DFT results

[r²SCAN] Pt3AuB (R-3m): energy above the hull (EAH) = 0.0 meV atom⁻¹, cohesive energy (E_coh) = 5.54 eV per atom, DOS at the Fermi level = 0.32 per eV per atom, band value of the electronic specific heat coefficient = 3.75 mJ/(mol K²), ρ_calc = 18.09 g cm⁻³, DFT+SOC formation energy = -0.181 eV per atom
[r2SCAN+rVV10] Am2Br5 (P2_1/m): energy above the hull (EAH) = 0.0 meV atom⁻¹, cohesive energy (E_coh) = 3.80 eV per atom, DOS at the Fermi level = 1.10 per eV per atom, band value of the electronic specific heat coefficient = 18.20 mJ/(mol K²), ρ_calc = 6.68 g cm⁻³, DFT+SOC formation energy = -1.987 eV per atom
[r²SCAN] Ba8Ir2Au (C2/m): energy above the hull (EAH) = 67 meV atom⁻¹, cohesive energy (E_coh) = 3.34 eV per atom, DOS at the Fermi level = 0.66 per eV per atom, band value of the electronic specific heat coefficient = 17.2 mJ/(mol K²), ρ_calc = 5.26 g cm⁻³, DFT+SOC formation energy = -0.229 eV per atom
[r²SCAN] Ba2Mg3In (R-3m): energy above the hull (EAH) = 27 meV atom⁻¹, cohesive energy (E_coh) = 2.18 eV per atom, DOS at the Fermi level = 0.80 per eV per atom, band value of the electronic specific heat coefficient = 11.28 mJ/(mol K²), ρ_calc = 3.91 g cm⁻³
[r2SCAN+rVV10] Ac4IrBr5 (Immm): energy above the hull (EAH) = 55 meV atom⁻¹, cohesive energy (E_coh) = 4.79 eV per atom, DOS at the Fermi level = 0.39 per eV per atom, band value of the electronic specific heat coefficient = 9.1 mJ/(mol K²), ρ_calc = 7.18 g cm⁻³, DFT+SOC formation energy = -1.741 eV per atom
[r²SCAN] BaCaMgIn (F-43m): energy above the hull (EAH) = 65 meV atom⁻¹, cohesive energy (E_coh) = 2.37 eV per atom, DOS at the Fermi level = 0.72 per eV per atom, band value of the electronic specific heat coefficient = 6.80 mJ/(mol K²), ρ_calc = 3.82 g cm⁻³
[r²SCAN] HfBeB (P-6m2): energy above the hull (EAH) = 8 meV atom⁻¹, cohesive energy (E_coh) = 6.11 eV per atom, DOS at the Fermi level = 0.30 per eV per atom, band value of the electronic specific heat coefficient = 2.13 mJ/(mol K²), ρ_calc = 9.76 g cm⁻³, DFT+SOC formation energy = -0.655 eV per atom
[r2SCAN+rVV10] NiRhBi6 (C2/m): energy above the hull (EAH) = 18 meV atom⁻¹, cohesive energy (E_coh) = 3.32 eV per atom, DOS at the Fermi level = 0.41 per eV per atom, band value of the electronic specific heat coefficient = 7.68 mJ/(mol K²), ρ_calc = 10.63 g cm⁻³, DFT+SOC formation energy = -0.020 eV per atom
[r²SCAN] MnTi6S12 (C2/m): energy above the hull (EAH) = 0.0 meV atom⁻¹, cohesive energy (E_coh) = 5.02 eV per atom, DOS at the Fermi level = 0.38 per eV per atom, band value of the electronic specific heat coefficient = 16.9 mJ/(mol K²), ρ_calc = 3.32 g cm⁻³
[r²SCAN] Au10Ga2Bi (P-1): energy above the hull (EAH) = 75 meV atom⁻¹, cohesive energy (E_coh) = 3.24 eV per atom, DOS at the Fermi level = 0.31 per eV per atom, band value of the electronic specific heat coefficient = 9.5 mJ/(mol K²), ρ_calc = 15.42 g cm⁻³, DFT+SOC formation energy = 0.009 eV per atom
[r²SCAN] Y2Mg3Ag4 (P-3m1): energy above the hull (EAH) = 36 meV atom⁻¹, cohesive energy (E_coh) = 3.00 eV per atom, DOS at the Fermi level = 0.61 per eV per atom, band value of the electronic specific heat coefficient = 12.96 mJ/(mol K²), ρ_calc = 5.89 g cm⁻³
[r2SCAN+U+rVV10] K2MnI5 (I4mm): energy above the hull (EAH) = 105 meV atom⁻¹, DOS at the Fermi level = 0.06 per eV per atom, band value of the electronic specific heat coefficient = 1.12 mJ/(mol K²), ρ_calc = 3.82 g cm⁻³, DFT+SOC formation energy = -1.055 eV per atom